Simulation summary

1. BaRhIrZn (R3m): r2SCAN mean Bader basin volume (Ba) 28.8 Å³, mean Bader basin volume (Rh) 21.3 Å³, mean Bader basin volume (Ir) 27.4 Å³, mean Bader basin volume (Zn) 15.9 Å³
2. Sc2Co3Ge5 (Cmc2_1): r2SCAN mean Bader basin volume (Sc) 10.6 Å³, mean Bader basin volume (Co) 13.7 Å³, mean Bader basin volume (Ge) 17.0 Å³
3. Ag7Zn3 (C2/m): r2SCAN mean Bader basin volume (Ag) 17.4 Å³, mean Bader basin volume (Zn) 13.7 Å³
4. RhIrGa2 (Fm-3m): r2SCAN mean Bader basin volume (Rh) 15.7 Å³, mean Bader basin volume (Ir) 18.6 Å³, mean Bader basin volume (Ga) 10.3 Å³
5. LaZrSb (P4/nmm): r²SCAN+rVV10 mean Bader basin volume (La) 27.1 Å³, mean Bader basin volume (Zr) 20.8 Å³, mean Bader basin volume (Sb) 36.3 Å³
6. Rb2MoO3(SeO3) (Pnma): r2SCAN mean Bader basin volume (Rb) 25.3 Å³, mean Bader basin volume (Mo) 9.2 Å³, mean Bader basin volume (Se) 17.7 Å³, mean Bader basin volume (O) 16.2 Å³
7. K3Na2LiTeO6 (Cc): r2SCAN mean Bader basin volume (K) 19.2 Å³, mean Bader basin volume (Na) 8.3 Å³, mean Bader basin volume (Li) 2.9 Å³, mean Bader basin volume (Te) 8.9 Å³, mean Bader basin volume (O) 16.6 Å³
8. Sc2Pd3Ga5 (Cmc2_1): r2SCAN mean Bader basin volume (Sc) 11.7 Å³, mean Bader basin volume (Pd) 21.2 Å³, mean Bader basin volume (Ga) 16.1 Å³
9. SrPdAuSn2 (P4/nmm): r2SCAN mean Bader basin volume (Sr) 19.9 Å³, mean Bader basin volume (Pd) 24.9 Å³, mean Bader basin volume (Au) 26.7 Å³, mean Bader basin volume (Sn) 24.5 Å³
10. ScMgPd2 (P4/mmm): r2SCAN mean Bader basin volume (Sc) 10.5 Å³, mean Bader basin volume (Mg) 5.8 Å³, mean Bader basin volume (Pd) 25.6 Å³
11. C9H7NOS2 (P21/c): r²SCAN+rVV10 mean Bader basin volume (C) 9.8 Å³, mean Bader basin volume (H) 6.1 Å³, mean Bader basin volume (O) 16.7 Å³, mean Bader basin volume (N) 11.5 Å³, mean Bader basin volume (S) 29.1 Å³
12. Y2CrIr3 (R-3m): r2SCAN mean Bader basin volume (Y) 14.1 Å³, mean Bader basin volume (Cr) 11.8 Å³, mean Bader basin volume (Ir) 22.1 Å³
13. LaRuGe (I4/mmm): r2SCAN mean Bader basin volume (La) 24.6 Å³, mean Bader basin volume (Ru) 18.4 Å³, mean Bader basin volume (Ge) 24.2 Å³
14. RbAsCl6 (F-43m): r²SCAN+rVV10 mean Bader basin volume (Rb) 26.1 Å³, mean Bader basin volume (As) 9.5 Å³, mean Bader basin volume (Cl) 30.2 Å³
15. C8H2Cu2O6 (R-3): r²SCAN+rVV10 mean Bader basin volume (Cu) 11.4 Å³, mean Bader basin volume (H) 5.8 Å³, mean Bader basin volume (C) 8.8 Å³, mean Bader basin volume (O) 14.1 Å³
16. Se2O5 (P2_1/c): r²SCAN+rVV10 mean Bader basin volume (Se) 11.1 Å³, mean Bader basin volume (O) 16.4 Å³
17. MnAu14Sb (Amm2): r2SCAN mean Bader basin volume (Mn) 11.6 Å³, mean Bader basin volume (Au) 18.2 Å³, mean Bader basin volume (Sb) 19.0 Å³
18. ZrCrB (P4/nmm): r2SCAN mean Bader basin volume (Zr) 14.6 Å³, mean Bader basin volume (Cr) 10.5 Å³, mean Bader basin volume (B) 13.2 Å³
19. K3NaO(NO2)2 (Immm): r2SCAN mean Bader basin volume (K) 20.7 Å³, mean Bader basin volume (Na) 10.6 Å³, mean Bader basin volume (N) 12.4 Å³, mean Bader basin volume (O) 18.6 Å³
20. Pd6Sb2P (P-62m): r2SCAN mean Bader basin volume (Pd) 16.5 Å³, mean Bader basin volume (Sb) 18.6 Å³, mean Bader basin volume (P) 13.0 Å³
21. ordered SrIn0.25Ga0.75 (Pmm2): r2SCAN mean Bader basin volume (Sr) 23.8 Å³, mean Bader basin volume (In) 45.8 Å³, mean Bader basin volume (Ga) 40.1 Å³
22. Mn5Ti(PO4)6 (P1): r²SCAN+U mean Bader basin volume (Mn) 9.1 Å³, mean Bader basin volume (Ti) 6.7 Å³, mean Bader basin volume (P) 2.8 Å³, mean Bader basin volume (O) 15.2 Å³
23. FePO4 (Pbca): r²SCAN+U mean Bader basin volume (Fe) 9.8 Å³, mean Bader basin volume (P) 2.8 Å³, mean Bader basin volume (O) 18.2 Å³
24. BaAl2 (P6/mmm): r2SCAN mean Bader basin volume (Ba) 31.0 Å³, mean Bader basin volume (Al) 32.0 Å³
25. ScCr2B6 (Immm): r2SCAN mean Bader basin volume (Sc) 10.5 Å³, mean Bader basin volume (Cr) 8.4 Å³, mean Bader basin volume (B) 8.6 Å³
26. TiRhPtAu (I-4m2): r2SCAN mean Bader basin volume (Ti) 9.2 Å³, mean Bader basin volume (Rh) 16.0 Å³, mean Bader basin volume (Pt) 18.4 Å³, mean Bader basin volume (Au) 17.4 Å³
27. CuZn13 (C2/m): r2SCAN mean Bader basin volume (Cu) 12.7 Å³, mean Bader basin volume (Zn) 14.2 Å³
28. Ta5Rh4Pd (P4/mmm): r2SCAN mean Bader basin volume (Ta) 14.0 Å³, mean Bader basin volume (Rh) 17.3 Å³, mean Bader basin volume (Pd) 17.9 Å³
29. LaInS3 (P2_1/m): r2SCAN mean Bader basin volume (La) 20.8 Å³, mean Bader basin volume (In) 15.5 Å³, mean Bader basin volume (S) 27.8 Å³
30. Gd3Ni6Si2 (Im-3m): r2SCAN mean Bader basin volume (Gd) 17.6 Å³, mean Bader basin volume (Ni) 13.5 Å³, mean Bader basin volume (Si) 16.6 Å³
31. Pd2RhTe6 (C2/m): r²SCAN+rVV10 mean Bader basin volume (Pd) 18.0 Å³, mean Bader basin volume (Rh) 17.8 Å³, mean Bader basin volume (Te) 31.2 Å³
32. Sc8Zr4In (C2/m): r2SCAN mean Bader basin volume (Sc) 16.5 Å³, mean Bader basin volume (Zr) 35.5 Å³, mean Bader basin volume (In) 35.0 Å³